DFT results

Ac2MgFeO6 (C2/m) | r2SCAN+U | energy above hull 0.0 meV/atom | density 8.39 g/cm³ | formation energy with spin-orbit coupling -2.989 eV/atom
K2NpCl6 (C2/m) | r2SCAN+U | energy above hull 14 meV/atom | density 3.10 g/cm³
PbHo2S4 (Pnma) | r2SCAN meta-GGA (remark: 4f levels left out) | energy above hull 0.0 meV/atom | density 6.48 g/cm³ | formation energy with spin-orbit coupling -1.876 eV/atom
MgFeF4 (P-1) | r2SCAN+U | energy above hull 74 meV/atom | density 3.74 g/cm³
BiCuF6 (Fm-3m) | r2SCAN meta-GGA | energy above hull 44 meV/atom | cohesive energy 3.52 eV/atom | density 4.63 g/cm³ | formation energy with spin-orbit coupling -2.017 eV/atom
CuNiP2O7 (P-1) | r2SCAN+U | energy above hull 0.0 meV/atom | density 4.20 g/cm³
NaLi2AlF6 (R3) | r2SCAN meta-GGA | energy above hull 25 meV/atom | cohesive energy 4.75 eV/atom | density 2.89 g/cm³
barium cobaltite (BaCoO3) (Cmcm) | r2SCAN+U | energy above hull 122 meV/atom | density 5.36 g/cm³ [measured: BaCoO3 (BaNiO3 type, P63/mmc): density = 6.1 g/cm³]
Ba3U2P2O5 (I4/mmm) | r2SCAN meta-GGA | energy above hull 38 meV/atom | cohesive energy 5.90 eV/atom | density 6.73 g/cm³ | formation energy with spin-orbit coupling -2.756 eV/atom
FrSr2IO6 (R3) | r2SCAN meta-GGA | energy above hull 76 meV/atom | density 5.65 g/cm³ | formation energy with spin-orbit coupling -1.786 eV/atom
PWO-III | r2SCAN meta-GGA | energy above hull 23 meV/atom | cohesive energy 5.75 eV/atom | density 8.93 g/cm³ | formation energy with spin-orbit coupling -1.994 eV/atom [measured: PbWO4 (stolzite, tetragonal, I41/a): density = 8.411 g/cm³ (X-ray); PbWO4 (tetragonal, I41/a): formation enthalpy = -1121.3 kJ/mol (298 K)]
Cs8O3Cl2 (C2/m) | r2SCAN+rVV10 | energy above hull 47 meV/atom | cohesive energy 2.85 eV/atom | density 4.00 g/cm³
Nb3O7F (Cm) | r2SCAN meta-GGA | energy above hull 1 meV/atom | cohesive energy 6.61 eV/atom | density 5.04 g/cm³ [measured: Nb3O7F (orthorhombic, Cmmm): density = 4.37 g/cm³ (calculated from X-ray cell)]
Rb2EuGaSi4O12 (C2/c) | r2SCAN meta-GGA | energy above hull 0.0 meV/atom | cohesive energy 5.83 eV/atom | density 3.73 g/cm³
MnGa2S4 (I-42m) | r2SCAN meta-GGA | energy above hull 11 meV/atom | cohesive energy 3.87 eV/atom | density 3.54 g/cm³ [measured: MnGa2S4 (α, C2/c): density = 3.6 g/cm³ (X-ray density)]
AgCuIn2Te4 (I-42m) | r2SCAN+rVV10 | energy above hull 4 meV/atom | cohesive energy 3.15 eV/atom | density 6.00 g/cm³ | formation energy with spin-orbit coupling -0.318 eV/atom
CuMg2Nb2O8 (C2/c) | r2SCAN+U | energy above hull 53 meV/atom | density 4.91 g/cm³
C12H16F4O4 (P-1) | r2SCAN+rVV10 | energy above hull 214 meV/atom | cohesive energy 4.60 eV/atom | density 1.68 g/cm³
Sr5Ta4O15 (P-3c1) | r2SCAN meta-GGA | energy above hull 0.0 meV/atom | cohesive energy 6.80 eV/atom | density 7.27 g/cm³ | formation energy with spin-orbit coupling -3.326 eV/atom
Bi2NpMoO8 (Cmmm) | r2SCAN meta-GGA | energy above hull 178 meV/atom | cohesive energy 5.16 eV/atom | density 8.12 g/cm³ | formation energy with spin-orbit coupling -1.968 eV/atom
K2RuTe3O12 (R-3m) | r2SCAN meta-GGA | energy above hull 0.0 meV/atom | cohesive energy 4.02 eV/atom | density 4.87 g/cm³ | formation energy with spin-orbit coupling -1.296 eV/atom
Na2PuTe3 (C2/m) | r2SCAN+rVV10 | energy above hull 32 meV/atom | cohesive energy 3.41 eV/atom | density 5.87 g/cm³ | formation energy with spin-orbit coupling -1.169 eV/atom
Gd2(C3H2O6)3·6H2O (R32) | r2SCAN+rVV10 | energy above hull 65 meV/atom | cohesive energy 4.91 eV/atom | density 2.52 g/cm³
Sr2ZnAs2 (Cmc21) | r2SCAN+rVV10 | energy above hull 5 meV/atom | cohesive energy 3.49 eV/atom | density 4.84 g/cm³
Sr2YbI6 (P-31m) | r2SCAN+rVV10 | energy above hull 52 meV/atom | cohesive energy 3.48 eV/atom | density 4.70 g/cm³ | formation energy with spin-orbit coupling -1.793 eV/atom
Cs2SrI4 (C2/m) | r2SCAN+rVV10 | energy above hull 13 meV/atom | cohesive energy 3.20 eV/atom | density 4.26 g/cm³ | formation energy with spin-orbit coupling -1.851 eV/atom
RbLi2VS4 (Ama2) | r2SCAN+rVV10 | energy above hull 4 meV/atom | cohesive energy 3.98 eV/atom | density 2.35 g/cm³
quadruple perovskite HoCu3Fe4O12 | r2SCAN+U (remark: 4f levels left out) | energy above hull 51 meV/atom | density 6.42 g/cm³ | net moment without 4f moments 0.00 μB per formula unit
La3NpO8 (Cmcm) | r2SCAN meta-GGA | energy above hull 29 meV/atom | cohesive energy 6.66 eV/atom | density 7.23 g/cm³ | formation energy with spin-orbit coupling -3.452 eV/atom
CaHfGe2O7 (C2) | r2SCAN meta-GGA | energy above hull 0.0 meV/atom | cohesive energy 5.98 eV/atom | density 5.40 g/cm³ | formation energy with spin-orbit coupling -2.699 eV/atom
Ba2CuSi2O7 (P-421m) | r2SCAN meta-GGA | energy above hull 25 meV/atom | cohesive energy 5.90 eV/atom | density 4.59 g/cm³
Mg3HgSe4 (P-43m) | r2SCAN+rVV10 | energy above hull 31 meV/atom | cohesive energy 3.26 eV/atom | density 4.58 g/cm³ | formation energy with spin-orbit coupling -1.139 eV/atom